Simulation summary

Crystal; Space group; Method; Sr-site Vzz [×10²¹ V/m²]; Strontium electric field gradient (EFG) asymmetry parameter; Unsigned quadrupole coupling constant (QCC) of Sr [MHz]; Highest zero-field quadrupole resonance frequency of the Sr nuclei [MHz]; Pb-site Vzz [×10²¹ V/m²]; Lead electric field gradient (EFG) asymmetry parameter
Ba2SrPbSe4; P2/m; r²SCAN+rVV10; 0.99; 0.04; 7.34; 1.22; 0.70; 0.03